{"formula": "Zn2La", "sg": "#227", "xc": "DFT-PBE", "unit-cell volume [Å³]": 512.7, "number of formula units Z": 8}
{"formula": "Pt2Co", "sg": "I4/mmm", "xc": "EAM (force field)", "unit-cell volume (6 atoms) [Å³]": 81.61}
{"formula": "CaYPt2", "sg": "#123", "xc": "PET-OMat-S (machine-learned potential)", "unit-cell volume (Z = 1) [Å³]": 86.51}
{"formula": "sodium bismuth sulfide", "sg": "#123", "xc": "r2SCAN+rVV10", "unit-cell volume [Å³]": 89.95, "number of atoms in the cell": 4}